| Crystal | Symmetry | System | Theory | Remark | Result |
|---|---|---|---|---|---|
| rutile germanium(IV) oxide | - | arsenic atom occupying a germanium lattice site neighboring a germanium vacancy (As<sub>Ge</sub>–V<sub>Ge</sub>) | HSE | the host may rearrange around As_Ge–v_Ge(0); As_Ge–v_Ge can rearrange into a lower defect | metastable charge-state transition level (0/−) referenced to the VBM 1.58 eV; metastable charge-state transition level (0/−) under the CBM 2.16 eV |
| cubic yttrium sesquioxide | Ia-3, #206 | fluorine atom occupying an oxygen lattice site neighboring a germanium atom occupying an yttrium lattice site (F<sub>O</sub>–Ge<sub>Y</sub>) | HSE | - | metastable charge-state transition level (2+/+) referenced to the VBM 3.75 eV; metastable charge-state transition level (2+/+) under the CBM 1.90 eV; metastable charge-state transition level (+/0) referenced to the VBM 2.81 eV; metastable charge-state transition level (+/0) under the CBM 2.85 eV; metastable charge-state transition level (2−/3−) referenced to the VBM 5.58 eV; metastable charge-state transition level (2−/3−) under the CBM 0.08 eV |
| HfZrO4 | Pc | La on Hf's site next to La on Hf's site, an ordered alloy | PBE0 | the host may rearrange around La_Hf–La_Hf(+2); La_Hf–La_Hf can rearrange into a lower defect | metastable charge-state transition level (2+/+) referenced to the VBM 0.92 eV |
| zircon-type hafnium(IV) silicate | - | fluorine atom occupying an oxygen lattice site neighboring a titanium atom occupying a hafnium lattice site (F<sub>O</sub>–Ti<sub>Hf</sub>) | HSE | - | metastable charge-state transition level (−/2−) referenced to the VBM 7.12 eV; metastable charge-state transition level (−/2−) under the CBM 0.12 eV; metastable charge-state transition level (2−/3−) referenced to the VBM 6.15 eV; metastable charge-state transition level (2−/3−) under the CBM 1.09 eV |
| wurtzite AlN | P63mc | O on N's site next to interstitial H | r²SCAN | - | metastable charge-state transition level (2+/+) referenced to the VBM 2.65 eV; metastable charge-state transition level (+/0) referenced to the VBM 0.97 eV |
| ZrSiO4 | I41/amd | F on O's site next to P on Si's site | HSE | some electrons of F_O–P_Si(-4) may be the host's own | metastable charge-state transition level (3−/4−) referenced to the VBM 5.59 eV; metastable charge-state transition level (3−/4−) under the CBM 0.86 eV |
| wurtzite gallium mononitride | P6<sub>3</sub>mc, #186 | indium atom occupying a gallium lattice site neighboring a hydrogen interstitial defect (In<sub>Ga</sub>–H<sub>i</sub>) | HSE | - | metastable charge-state transition level (0/−) referenced to the VBM 2.20 eV; metastable charge-state transition level (0/−) under the CBM 1.00 eV |
| low quartz (silicon(IV) oxide) | - | sodium interstitial defect (Na<sub>i</sub>) | HSE | the host may rearrange around Na_i(-1) | metastable charge-state transition level (0/−) referenced to the VBM 6.17 eV; metastable charge-state transition level (0/−) under the CBM 1.62 eV |
| tetragonal tin(II) oxide | - | gallium atom occupying a tin lattice site neighboring a nitrogen atom occupying an oxygen lattice site (Ga<sub>Sn</sub>–N<sub>O</sub>) | r²SCAN | - | metastable charge-state transition level (0/−) referenced to the VBM 0.33 eV; metastable charge-state transition level (−/2−) referenced to the VBM 0.45 eV |
| α-Al2O3 | R-3c | Ga on Al's site next to interstitial O | r²SCAN | - | metastable charge-state transition level (0/−) referenced to the VBM 3.56 eV; metastable charge-state transition level (−/2−) referenced to the VBM 3.11 eV; metastable charge-state transition level (2−/3−) referenced to the VBM 7.28 eV |
| hexagonal La2O3 | P-3m1 | F on O's site next to Ge on La's site | HSE | the host may rearrange around F_O–Ge_La(-2) | metastable charge-state transition level (−/2−) referenced to the VBM 4.05 eV; metastable charge-state transition level (−/2−) under the CBM 1.26 eV; metastable charge-state transition level (2−/3−) referenced to the VBM 4.70 eV; metastable charge-state transition level (2−/3−) under the CBM 0.61 eV |
| monoclinic hafnium(IV) oxide | P2<sub>1</sub>/c, #14 | calcium atom occupying a hafnium lattice site neighboring an oxygen vacancy (Ca<sub>Hf</sub>–V<sub>O</sub>) | HSE | - | metastable charge-state transition level (+/0) referenced to the VBM 0.55 eV; metastable charge-state transition level (+/0) under the CBM 5.14 eV |